First-principles data

K6Li4Ba5Mg5H30 (I-4) was studied in an estimate of Ce³⁺'s light (r2SCAN+U ΔSCF and a learned potential's force constants) (remark: in a strongly distorted host), where its estimated ΔE_Stokes(Ce³⁺) equals 0.37 eV and its estimated FWHM of each of the two Ce³⁺ emission bands at room temperature equals 325 meV.
the cesium barium calcium hydride Cs2BaCaH6 (Fm-3m) was studied in an estimate of Ce³⁺'s light (r2SCAN+U ΔSCF and a learned potential's force constants), where its estimated ΔE_Stokes(Ce³⁺) equals 0.31 eV and its estimated FWHM of each of the two Ce³⁺ emission bands at room temperature equals 332 meV.